* La$_2$FeInO$_6$ [P2$_1$/c]: r²SCAN+U mean Bader basin volume (La) 17.9 Å³, mean Bader basin volume (Fe) 7.5 Å³, mean Bader basin volume (In) 11.1 Å³, mean Bader basin volume (O) 12.9 Å³
* ScB$_2$C [Pbam]: r2SCAN mean Bader basin volume (Sc) 9.4 Å³, mean Bader basin volume (B) 7.1 Å³, mean Bader basin volume (C) 13.6 Å³
* K2TiTeO6 [R3]: r2SCAN mean Bader basin volume (K) 18.4 Å³, mean Bader basin volume (Ti) 7.1 Å³, mean Bader basin volume (Te) 8.9 Å³, mean Bader basin volume (O) 15.6 Å³
* Sc4Cu3Au2 [C2/m]: r2SCAN mean Bader basin volume (Sc) 11.4 Å³, mean Bader basin volume (Cu) 18.7 Å³, mean Bader basin volume (Au) 27.9 Å³